At the DFT-PBEsol level, B₂V [#194] shows a cell volume V (12 atoms) of 98.73 Å³.
At the DFT-r2SCAN level, Lu₃Pd [#62] shows a cell volume V (16 atoms) of 405.8 Å³ and a volume per atom of 25.36 Å³.
According to r2SCAN+rVV10, S₂Te [#166] has a cell volume V (hexagonal axes) of 224.5 Å³ and a number of formula units Z of 3.
According to PET-OMAD-S (machine-learned potential), CuZr [#8] has a cell volume V of 269.8 Å³ and a number of formula units Z of 8.
At the HISS level, AlRu₃Ta₄ [#123] shows a cell volume V (8 atoms) of 128.3 Å³ and a volume per atom of 16.03 Å³.
At the GFN1-xTB (tight binding) level, Al₃As₄In [#38] shows a cell volume V of 353.0 Å³ and a number of formula units Z of 2.
At the DFT-r2SCAN level, AsSe₅Ti₄ [#12] shows a cell volume V of 409.2 Å³ and a number of formula units Z of 2.
At the DFT-PBE level, SnCd2F6 [Cmmm] shows a cell volume V of 531.3 Å³, a number of atoms in the cell of 36 and a volume per atom of 14.76 Å³.
According to DFT-PBEsol, AuCl₄K [#15] has a cell volume V (24 atoms) of 657.0 Å³.
According to DFT-r2SCAN, Mg4NiPtS8 [C2/m] has a cell volume V of 542.2 Å³ and a number of formula units Z of 2.
According to DFT-PBEsol, V₃Zn₂ [#139] has a cell volume V (10 atoms) of 130.3 Å³ and a volume per atom of 13.03 Å³.
According to BEEF-vdW, Au₃Si [#65] (remark: doubtful: it relaxed to a cell whose proportions differ from the given one's by over 8%) has a cell volume V of 144.3 Å³ and a number of atoms in the cell of 8.
At the DFT-PBEsol level, C₃HfTa₂ [#139] shows a cell volume V of 135.7 Å³ and a number of formula units Z of 2.
At the DFT-PBEsol level, YFe4As2 [P42/mnm] shows a cell volume V (14 atoms) of 186.8 Å³.
According to r2SCAN+U+rVV10, Cs2NaCu2Cl6 [C2/m] has a cell volume V (22 atoms) of 616.7 Å³ and a volume per atom of 28.03 Å³.
At the DFT-r2SCAN level, CuF₆Ge [#148] shows a cell volume V (hexagonal axes, 24 atoms) of 278.7 Å³.
At the PET-OMAD-S (machine-learned potential) level, ordered Sn₀.₅Ge₀.₅Te [#123] shows a cell volume V (4 atoms) of 113.4 Å³.
According to PBE+U, ErCrTaO6 [C2] has a cell volume V of 445.3 Å³ and a number of atoms in the cell of 36.
At the DFT-r2SCAN level, CaGe₂Hf [#11] shows a cell volume V of 1682 Å³ and a number of formula units Z of 20.
According to mBEEF, SeTeZn₂ [#115] has a cell volume V of 104.5 Å³ and a number of formula units Z of 1.
At the PET-OMAD-S (machine-learned potential) level, CuIr₂Zn₃ [#65] shows a cell volume V of 157.0 Å³ and a number of atoms in the cell of 12.
At the DFT-PBEsol level, As2GaN3 [P3m1] shows a cell volume V of 94.15 Å³, a number of atoms in the cell of 6 and a volume per atom of 15.69 Å³.
According to SevenNet-0+D3(BJ) (machine-learned potential), CCaFO₃Rb [#187] has a cell volume V (7 atoms) of 106.6 Å³ and a volume per atom of 15.22 Å³.
At the PET-MAD-S 1.6 (machine-learned potential) level, H₄K₂Pt [#139] shows a cell volume V (14 atoms) of 253.8 Å³ and a volume per atom of 18.13 Å³.
According to DFT-r2SCAN, Al₅IrRh₄ [#123] has a cell volume V of 132.4 Å³ and a number of atoms in the cell of 10.
At the DFT-r2SCAN level, ScSiTi [#139] shows a cell volume V (Z = 4) of 219.2 Å³.
According to DFT-r2SCAN, InZnZr [#65] has a cell volume V of 235.0 Å³ and a number of formula units Z of 4.
According to DFT-r2SCAN, CoIrTi₄ [#216] has a cell volume V of 1475 Å³ and a number of formula units Z of 16.
According to r2SCAN+rVV10, FeNNa [#129] has a cell volume V (6 atoms) of 95.22 Å³.
At the PET-MAD-S 1.6 (machine-learned potential) level, Nb3MoCrN5 [P3m1] shows a cell volume V (Z = 1) of 102.2 Å³.
At the r2SCAN+rVV10 level, beta-SeSn shows a cell volume V of 212.4 Å³ and a number of atoms in the cell of 8.
According to DFT-r2SCAN, Hf₂MgSn [#123] has a cell volume V (4 atoms) of 84.25 Å³.